Computed values

## ABW-type LiZnPO4·H2O
r²SCAN results
powder d_eff: 0.45 pm/V
d_max for E(2ω) ∥ E(ω): 0.97 pm/V
nonlinear optical Miller delta δM: 0.144 pm/V